Calculated properties

compound & space group & system & method & result \\
\hline
Ruddlesden-Popper Ba2ZrS4 & - & - & HSE & calculated least direct gap 1.56 eV \\
trigonal CoMoF7 & No. 147 & - & r2SCAN+U+rVV10 & density 4.10 g/cm³; energy above competing phases 12 meV/atom \\
trigonal YScIrO6 & No. 163 & - & r²SCAN & mean on site force constant (Y) 160 N/m; mean on site force constant (Sc) 227 N/m; mean on site force constant (Ir) 747 N/m; mean on site force constant (O) 207 N/m \\
tetragonal YScMgZn & No. 99 & - & r²SCAN & mean Bader charge (Y) 1.23 e; mean Bader charge (Sc) 1.22 e; mean Bader charge (Mg) -0.46 e; mean Bader charge (Zn) -1.99 e \\
anti-K2NiF4-type K4OBr2 & - & - & PBEsol+D3 & calculated smallest direct gap 1.031 eV \\
orthorhombic Na5OI2Br & No. 71 & - & r2SCAN+rVV10 & formation energy -1.49 eV/atom \\
η2-CuAl & C2/m & at 600 K & r²SCAN & frequency below which heat is carried (50%) 61 cm-1; frequency below which heat is carried (90%) 140 cm-1 \\
monoclinic Rb2PbHfTe4 & No. 10 & - & r2SCAN+rVV10 & electron density of states mass 1.9 m_e; effective density of conduction states at 300 K 6.4e+19 per cm³; distance to the next conduction band 0.99 eV; hole mass 0.47 m_e; hole density of states mass 0.64 m_e; effective density of valence states at 300 K 1.3e+19 per cm³ \\
tetragonal Co5Ir & No. 123 & - & MACE-MPA-0 (machine-learned potential) & elastic constant C44 149.5 GPa; Poisson's ratio (Hill average) 0.279; longitudinal speed of sound in a polycrystal 5.679 km/s; transverse speed of sound in a polycrystal 3.146 km/s; elastic Debye temperature 460.2 K \\
rhombohedral MnPt4Al3 & No. 166 & - & r²SCAN & log moment slope with log volume 0.39; hydrostatic bulk modulus 179 GPa \\
orthorhombic Cs2CuPS4 & No. 70 & - & r2SCAN+rVV10 & calculated least direct gap 1.92 eV \\
SrCuRuGe2 & I-4m2 & - & GGA-PBEsol & resistivity times mean free path, ρλ (in the basal plane) 11.69 10⁻¹⁶ Ω m²; resistivity times mean free path, ρλ (along c) 21.26 10⁻¹⁶ Ω m²; Poisson's ratio (Hill average) 0.291; longitudinal speed of sound in a polycrystal 4.364 km/s; transverse speed of sound in a polycrystal 2.370 km/s; elastic Debye temperature 298.3 K \\
trigonal AcFePtO6 & No. 149 & - & HSE & calculated band gap 1.68 eV \\
triclinic SrGa2(SeO3)4 & No. 2 & - & r²SCAN & energy above hull 0.0 meV/atom; cohesive energy 4.20 eV/atom; density 4.66 g/cm³ \\
V2Si3O9 & P321 & - & r2SCAN+U & bulk modulus 122 GPa \\
cubic Na4Ga3Ge3O12(BH4) & No. 218 & - & r²SCAN & energy above hull 78 meV/atom; cohesive energy 4.40 eV/atom; density 3.20 g/cm³ \\